Simulation summary

Calculations on Ca2SnO4 (space group Imma, #74) with DFT (r2SCAN) yield a cell volume (Z = 4) of 409.6 Å³.